- Cd2ZnSeTe2 [P3m1]: DFT (PBEsol) cell volume (12 atoms) 357.9 Å³
- Al2SnTe4 [No. 85]: r2SCAN+rVV10 cell volume (Z = 2) 445.1 Å³
- titanium disulfide [No. 205]: vdW-DF2 cell volume 232.5 Å³, number of formula units Z 4
- CuPt2W [No. 65]: DFT (PBEsol) cell volume (8 atoms) 113.4 Å³
- O8PuS2Tl [No. 12]: DFT (r2SCAN) cell volume (24 atoms) 388.6 Å³, volume per atom 16.19 Å³
- InCdBiCl6 [P312]: rev-vdW-DF2 cell volume 284.0 Å³, number of atoms in the cell 9
- SSe2Te3Zn6 [No. 156]: DFT (r2SCAN) cell volume 301.1 Å³, number of formula units Z 1
- HfSe2Te2Ti [No. 8]: HSE06+D3(BJ) cell volume 292.7 Å³, number of formula units Z 2
- Br4CoK [No. 70]: r2SCAN+U+rVV10 cell volume 1680 Å³, number of formula units Z 8, volume per atom 35.01 Å³
- OSr2Te [No. 129]: DFT (r2SCAN) cell volume (8 atoms) 219.0 Å³
- C10H17 [No. 2]: r2SCAN+rVV10 cell volume (Z = 2) 403.9 Å³
- La2Sc [No. 189]: DFT (r2SCAN) cell volume (Z = 3) 297.1 Å³, volume per atom 33.01 Å³
- InN4NbZn2 [No. 121]: r2SCAN+rVV10 cell volume (16 atoms) 209.4 Å³
- Hf2In2MnS6 [No. 12]: DFT (PBEsol) cell volume 497.0 Å³, number of atoms in the cell 22, volume per atom 22.59 Å³
- Au4H4SeS3 [Cm]: rVV10 cell volume 462.6 Å³, number of atoms in the cell 24
- AgCrGeS4 [No. 10]: DFT (r2SCAN) cell volume (7 atoms) 135.0 Å³, volume per atom 19.29 Å³
- AlBiHK [No. 156]: TM cell volume (Z = 1) 101.0 Å³
- AlInS3 [No. 12]: BEEF-vdW cell volume 505.0 Å³, number of formula units Z 4
- Ti3Zn6Si2Ge [C2/m]: BEEF-vdW cell volume 354.7 Å³, number of atoms in the cell 24
- Ge3Pt4Sr2Ti [No. 115]: DFT (r2SCAN) cell volume (Z = 1) 197.4 Å³
- F2TeZr [No. 59]: DFT (r2SCAN) cell volume 125.5 Å³, number of formula units Z 2
- hexagonal GST-147 [No. 164]: SCAN+rVV10 cell volume 373.2 Å³, number of atoms in the cell 12
- PdSnY [No. 189]: DFT (r2SCAN) cell volume (9 atoms) 195.8 Å³, volume per atom 21.76 Å³
- Cr3MnGaIn [P4mm]: DFT (r2SCAN) cell volume 78.49 Å³, number of formula units Z 1